PBEsol+DMFT run on δ-TiCu [P4/mmm] finished: Sommerfeld coefficient γ = 8.218 mJ/(mol K²); vs experimental value: Cu0.5Ti0.5 (alloy, amorphous): Sommerfeld coefficient 4.24 mJ/(mol K²) (melt-spun ribbon, pulse calorimetry)